SnGa<sub>4</sub>Sb<sub>2</sub>Te (I-42m) by TASK → mean electron mass 0.04 m_e
SnZn<sub>3</sub>Pd<sub>4</sub>Sr<sub>2</sub> (P-4m2) by DFT (r2SCAN) → resistivity times mean free path along worst axis 25.1 ×10⁻¹⁶ Ω m²
BaIn2Sn4 (Cmmm) by DFT (r2SCAN) → absorption of a small sphere in water (400 to 700 nm) 11 μm²/μm³, absorption of a small sphere in water (700 to 1350 nm) 3.2 μm²/μm³
PdHfGe<sub>2</sub> (P4/mmm) by HISS → lowest optical phonon at the zone centre (negative if imaginary) 55.81 cm⁻¹
LaZn3As3 (Ama2) by r²SCAN shifted to the HSE06 gap → refractive index at long wavelengths 3.51, electronic permittivity 12.3, refractive index at 589 nm 4.55, birefringence at long wavelengths 0.030, birefringence at 589 nm 0.424, onset of direct absorption at 1 per μm 1.52 eV
VIr<sub>3</sub>Cs<sub>12</sub>F<sub>28</sub> (Immm) by DFT (r2SCAN) (remark: the magnetic order is undecided) → largest atomic moment 0.77 μB, magnetisation 0.05 T
Ga<sub>3</sub>V<sub>5</sub> (I4/mcm) by DFT (r2SCAN) → plasma frequency 0.80 eV, rms Fermi velocity 1.36 ×10⁵ m/s, resistivity times mean free path 113 ×10⁻¹⁶ Ω m², lowest plasma frequency 0.76 eV, highest plasma frequency 0.86 eV, resistivity times mean free path along best axis 98.0 ×10⁻¹⁶ Ω m²
TiCr<sub>2</sub>Li<sub>3</sub>O<sub>6</sub> (P-1) by hybrid DFT (HSE06) → sizes of the largest moments within atomic spheres (Cr) 2.43 μB, sizes of the largest moments within atomic spheres (Ti) 0.65 μB
NiFe<sub>3</sub>Nb<sub>2</sub> (P6<sub>3</sub>/mmc) by DFT (r2SCAN) → nearest neighbours (Fe–Fe) 2.37 Å, nearest neighbours (Fe–Ni) 2.44 Å, nearest neighbours (Nb–Ni) 2.81 Å
MoFe2P12 (Pbcn), S on P's site, site 8d at 0.2 0.03 0.5, in the growth that favours it most by r²SCAN with HSE06 band edges (remark: further charges may be stable) → formation energy with Fermi level at valence band top (charge +1) 0.27 eV, formation energy with Fermi level at valence band top (charge 0) 0.89 eV
W<sub>2</sub>SiGe (Cmmm) by DFT (r2SCAN) → density of states within about 0.2 eV of the Fermi level 0.618 states/eV per atom, mean Fermi velocity 6.927 10⁵ m/s
alpha′-InAg<sub>3</sub> (Pm-3m), uniaxial strain ∥ [111]: -0.5% by AM05 → density of states within about 0.2 eV of the Fermi level 0.294 states/eV per atom, mean Fermi velocity 12.23 10⁵ m/s
TiInTl<sub>2</sub>Cl<sub>6</sub> (R-3) by DFT (r2SCAN) → lattice constant a 7.899 Å, lattice constant c 16.32 Å
CdHgTe<sub>2</sub>(10-10) (P3m1), top layer CdTe, then HgTe, from the bulk band edges by r²SCAN+rVV10 → surface ionization energy 5.17 eV
double perovskite TaLa<sub>2</sub>NaO<sub>6</sub> by HSE06+BSE (remark: doubtful) → binding energy of the lowest direct exciton 0.969 eV, energy of the lowest bright exciton 5.018 eV, refractive index at 589 nm with excitons 2.131
Mn<sub>3</sub>Ta<sub>2</sub>Ge (P6<sub>3</sub>/mmc) by DFT (r2SCAN) → bulk modulus 180 GPa
NiSr<sub>3</sub>Ba (Pmn2<sub>1</sub>) by r²SCAN+rVV10 → energy of formation 0.04 eV/atom
RuNiSi (Pnma) by DFT (r2SCAN) → electrons per atom (filled shells, Ni 3d) 8.9, band centre from the Fermi level (filled shells, Ni 3d) -2.40 eV, electrons per atom (filled shells, Ru 4d) 7.5, band centre from the Fermi level (filled shells, Ru 4d) -2.80 eV, electrons per atom (filled shells, Si 3p) 2.8, band centre from the Fermi level (filled shells, Si 3p) -4.72 eV
PtTiSi (P2<sub>1</sub>/m) by DFT (r2SCAN) → resistivity times mean free path along worst axis 73.8 ×10⁻¹⁶ Ω m²
BaO<sub>4</sub>Br<sub>2</sub> (Ccce) by SOGGA → mean electronic relative permittivity 3.438, long-wavelength refractive index (mean over directions) 1.854
Au<sub>3</sub>Sb<sub>2</sub>, (0001) surface slab, with a thickness of about 8 Å by WC → density of states within about 0.2 eV of the Fermi level 0.450 states/eV per atom
CdGdRbS<sub>3</sub> (Cmcm) by r²SCAN+rVV10 → electron mass (along c) 11 m_e, electron mass (along a) 17 m_e
CuZr<sub>6</sub>P<sub>2</sub> (P-62m) by PET-OMat-S (machine-learned potential) → energy of formation -0.73 eV/atom
PdVNb (P-1) by DFT (r2SCAN) → states at the Fermi level 0.87 per eV per atom